amorphous Nb$_{0.95}$Al$_{0.05}$O$_{2.45}$
functional: r2SCAN with HSE06's shift
remark: a learned potential made the glass
calculated Tauc-plot optical bandgap: 4.117 eV

Na$_{2}$InGaH$_{4}$ (space group #38)
functional: r2SCAN+D4
remark: doubtful
ε$_{∞}$ (isotropic average): 6.260
long-wavelength index of refraction (isotropic average): 2.502

CuIn2AsSe2 (space group I-4m2), +3% biaxial strain in the (001) plane
functional: DFT (r2SCAN)
calculated energy band gap: 0.00 eV

Sr$_{3}$Ga$_{10}$GeO$_{20}$ (space group #12)
functional: DFT (r2SCAN)
energy above the ground-state hull: 7 meV/atom
atomisation energy per atom: 5.09 eV/atom
density: 5.16 g cm⁻³

calcium-ferrite-type CaGa2O4 (space group Pnma), start: r²SCAN
functional: G0W0 from r2SCAN
minimum direct band gap E$_{g}$ (G0W0 on r2SCAN): 5.83 eV
r2SCAN-based G0W0 direct–fundamental gap difference: 0.14 eV

Sc3GaB4 (space group Pmmm)
functional: DFT (r2SCAN)
electric field gradient V$_{zz}$ at Ga: -2.13 ×10²¹ V/m²
Ga quadrupolar asymmetry parameter η$_{Q}$: 0.35
Ga quadrupolar coupling magnitude: 8.80 MHz
maximum gallium nuclear quadrupole resonance (NQR) frequency: 4.49 MHz

orthorhombic BaMgSnSb2 (space group Cmc21), free carriers (electrons)
functional: HSE06+SOC
maximum PF/τ at 300 K: 1.6 ×10¹⁰ W/(m K² s)
maximum PF/τ at 600 K: 5.4 ×10¹⁰ W/(m K² s)
maximum PF/τ at 900 K: 11 ×10¹⁰ W/(m K² s)

HfVC (space group Pmn21)
functional: DFT-PBEsol
minimum optical phonon frequency ω$_{min}$ at the Γ point (imaginary modes negative): 70.59 cm⁻¹
electron-phonon coupling strength λ: 0.618
average distance an electron travels between collisions at 300 K: 2.560 nm

HoVO$_{4}$ (space group #141), temperature: 600 K
functional: DFT (r2SCAN)
cubic force at classical thermal amplitudes (% of harmonic): 19
four-phonon scattering as a percentage of all scattering of heat-carrying phonons: 12
percent of lattice heat conduction due to interband phonon tunneling: 12

C$_{8}$H$_{9}$NO$_{3}$ (space group #2)
functional: r2SCAN+rVV10
carbon 2p occupation number per atom: 2.6
occupied C 2p band centre relative to the VBM: -5.51 eV
hydrogen 1s occupation number per atom: 0.6
occupied H 1s band centre relative to the VBM: -5.72 eV
oxygen 2p occupation number per atom: 4.5
occupied O 2p band centre relative to the VBM: -4.26 eV

Nb$_{3}$Mn$_{3}$C (space group #227), NM calculation
functional: DFT (r2SCAN)
average volume per atom: 13.1 Å3/atom

Sn3VO5 (space group P1)
functional: r2SCAN+U+rVV10
density: 5.50 g cm⁻³
E$_{hull}$ (compound itself excluded from the hull): 169 meV/atom

Ag$_{2}$ZnSnS$_{4}$ (001) (I$\bar{4}$2m) covered by ZnS (100) (F$\bar{4}$3m)
functional: r2SCAN+rVV10
ideal work of separation: 1.21 J m-2
minimum distance across the interface d$_{min}$: 2.43 Å
potential step due to the interface dipole: 1.13 eV

NaAl$_{2}$O$_{2}$(PO$_{4}$) (space group #15)
functional: DFT (r2SCAN)
average volume per atom: 11.5 Å3/atom

Ca$_{2}$Cu$_{2}$ZnO$_{2}$S$_{2}$ (space group #139)
functional: DFT (r2SCAN)
average volume per atom: 14.6 Å3/atom

AlP (110) (F$\bar{4}$3m) covered by Ge (110) (Fd$\bar{3}$m)
functional: r2SCAN+rVV10
work of separation W$_{sep}$: 2.26 J m-2
closest atomic contact across the interface: 2.36 Å